First-principles data

LDA predicts that NiPt3S4 (Fmmm) (remark: doubtful: it includes the strain energy of another functional's geometry) has an E_mix (ref. PtS and NiS, both P42/mmc) of 10.98 meV per atom.